First-principles data

Calculations on Mn2Ni2N (space group P4/mmm) with r2SCAN meta-GGA yield an average volume per atom of 11.2 Å^3/atom.
Calculations on BaSb2Te5 (space group P4/mmm) with r2SCAN meta-GGA yield a transparency bandwidth above the lowest plasmon energy of 0.53 eV, a width of the energy window where the principal components of Re ε differ in sign of 0.00 eV, a chroma of 2, a lightness in CIE L*a*b* colour space of 96, an a* (CIE 1976 L*a*b*) of -1 and a CIELAB b* of 2.
Calculations on GeSiC2 (space group P-4m2) (-1% uniaxial strain parallel to [001]) with mBJ+SOC yield a hole effective mass (harmonic mean over directions) of 0.450 m₀.
Calculations on Rh2MnPb (space group Fm-3m) (transition: Curie) with PBE linear response, mean field yield a TC^MFA (linear response) of 458 K.
Calculations on BaIr2Sn2 (space group I4/mmm) with r2SCAN meta-GGA yield an average volume per atom of 24.0 Å^3/atom.
With r2SCAN meta-GGA, we obtain for Ag2Ta4O11 (space group C2) a mass density of 8.95 g/cm³, an energy relative to the most stable decomposition products of 25 meV per atom and a cohesive energy per atom of 6.62 eV atom⁻¹.
With r2SCAN meta-GGA, we obtain for Ni2Po2Cl (space group I4/mmm) (remark: the magnetic order is undecided) a maximum on-site magnetic moment of 0.36 μ_B, a saturation magnetic polarisation Js of 0.00 T, an absolute DOS spin polarization at EF of 0.0 % and a magnetic energy difference ΔE = E_other − EFM (lowest-energy other order) of -2 meV per magnetic atom.
Calculations on YbGaGeH (space group P3m1) with r2SCAN meta-GGA yield a heat of formation of -0.53 eV atom⁻¹.
With DFT (PBE), we obtain for TmPt2Cd (space group Fm-3m) a mass density of 14.64 g/cm³ and a Fermi-level density of states of 0.44 per eV per atom.
With PET-OMat-S (machine-learned potential), we obtain for AgCu2Al (space group P-6m2) an average volume per atom of 16.4 Å^3/atom.
With r2SCAN meta-GGA, we obtain for CaMnAs2 (space group Imm2) a maximum on-site magnetic moment of 3.83 μ_B and a saturation magnetic polarisation Js of 0.00 T.
Calculations on NaEu2InSe4 (space group Cmmm) with r²SCAN+rVV10 yield a heat of formation of -1.64 eV atom⁻¹.